Calculated properties

According to r²SCAN, Sr<sub>2</sub>Pt<sub>4</sub>Sn<sub>3</sub>Ge (P-4m2) has an average volume per atom of 22.4 Å³ per atom.
According to vdW-DF2, Pt<sub>4</sub>CuGa(100) (C2/m) (5.5 Å slab) has a DOS within ~0.2 eV of E<sub>F</sub> of 0.843 states/eV per atom.
According to HSE12, Ir<sub>8</sub>Cu (I4/mmm) has a theoretical VBM–CBM gap of 0.00 eV.
According to r²SCAN with HSE06 band edges, a silicon self-interstitial (Si<sub>i</sub>) in HP-clinoenstatite magnesium metasilicate has a (4+/3+) transition level above the valence band of 2.32 eV, a (4+/3+) transition level below the conduction band of 4.32 eV, a (3+/2+) triple donor level above the valence band of 3.51 eV, a (3+/2+) triple donor level below the conduction band of 3.13 eV, a (2+/0) transition level above the valence band of 4.31 eV and a (2+/0) transition level below the conduction band of 2.33 eV.
According to r²SCAN+U, Bi2FeSnO6 (P2_1/c, no. 14) has an elastic stiffness C44 of 75.0 GPa, an elastic stiffness C55 of 67.9 GPa, an elastic stiffness C66 of 38.8 GPa, an elastic stiffness C15 of 12.2 GPa, an elastic stiffness C25 of 6.5 GPa and an elastic stiffness C35 of 7.3 GPa.
According to r²SCAN with HSE06 band edges, a silicon-on-boron substitution (SiB) in B<sub>2</sub>AsP (P-4m2) (in the growth limit that most favours this defect) (remark: further charges may be stable) has a formation energy for E<sub>F</sub> in the middle of the band gap of 1.91 eV.
At the r²SCAN level, La<sub>2</sub>NiAgZn(001) (P2<sub>1</sub>/m) (top layer LaAg, then Zn) shows a workfunction of 2.90 eV.
According to r²SCAN with HSE06 band edges, an oxygen self-interstitial (O<sub>i</sub>) in calcium indate (Fd-3m) has a (−/2−) double acceptor level above the valence band of 2.94 eV and a (−/2−) double acceptor level below the conduction band of 0.62 eV.
At the r²SCAN+rVV10 level, La<sub>3</sub>MnS<sub>6</sub> (Cmc2<sub>1</sub>) (300 K) shows a phonon frequency at which cumulative κ<sub>lat</sub> reaches 50% of the total of 34 cm-1 and a phonon frequency at which cumulative κ<sub>lat</sub> reaches 90% of the total of 83 cm-1.
According to HSE06+D3, NaInBr<sub>2</sub> (I4<sub>1</sub>/amd) has a magnetic moment of 0.00 μ_B/atom.
As measured, Fe2O3 (γ) has a saturation magnetisation of 0.524 T (298 K). At the r²SCAN+U level, post-perovskite Fe2O3 (Cmcm) shows a spontaneous magnetization of 0.00 T and an E(lowest non-FM order) − E(FM) of -174 meV per magnetic atom.
According to HSE06, Ag<sub>3</sub>Sn<sub>2</sub>Ge<sub>3</sub>P<sub>6</sub>(211) (I-43m) (top layer Ge<sub>2</sub>P<sub>2</sub>, then 2 Ag, from the bulk band edges) has a surface ionization energy of 4.90 eV.